Within mBEEF, Ni7PdSi4 [I-42m] is found to have a unit cell volume of 297.0 Å³, a number of atoms in the cell of 24 and a volume per atom of 12.37 Å³. Co(OH)2 [C2/m] was studied in r²SCAN+U+rVV10, where its unit cell volume equals 78.90 Å³ and its number of atoms in the cell equals 10.